DFT results

Sr3Al2N4 [Pnma, #62]; r²SCAN; net moment 0.00 μB/formula unit
Cs3Ac3USe8 [R-3m, #166]; r²SCAN+rVV10; net magnetic moment 0.00 μB/formula unit
Co3RhS6 [R-3, #148]; r²SCAN; net moment 0.00 μB/formula unit
Li2Sn3O7 [C2]; r²SCAN+rVV10; magnetic moment 0.00 μB per formula unit
Zr6Pd6NiSi16 [Fm-3m]; GGA-PBE; net magnetic moment 0.00 μB/formula unit
CsLiO [P4/nmm, #129]; HSE06+D3; M_tot per f.u. 0.00 μ_B
manganese(III) iodide [P6_3/mcm, #193]; vdW-DF-C09 (remark: another spin order may be lower); total spin moment per formula unit 3.96 μB
BaRhNpS3 [P2_1/m, #11]; r²SCAN; total spin moment 3.33 μB per formula unit
NaC6H3O4N2·2H2O [P-1, #2]; r²SCAN; magnetic moment 0.00 μB per formula unit
LuPdGe2 [Immm]; r²SCAN; total magnetic moment 0.00 μB/formula unit
CrGeNbO6 [P4_2nm, #102]; r²SCAN+U; total spin moment 0.00 μB per formula unit
Y3Cu4Si4 [Pmmn, #59]; r²SCAN; magnetic moment per formula unit 0.00 μB
CaFe3Ti4O12 [Im-3, #204]; HSE (remark: the magnetic order is undecided); magnetic moment 0.00 μB per formula unit
Np2Pd2In [P4/mbm, #127]; GGA-PBE; total magnetization 0.00 μB per formula unit
EuYbSi4N7 [P6_3mc, #186]; r²SCAN; magnetic moment per formula unit 0.00 μB
Mn2WO4 [Fd-3m, #227]; r²SCAN+U; net magnetic moment 8.00 μB/formula unit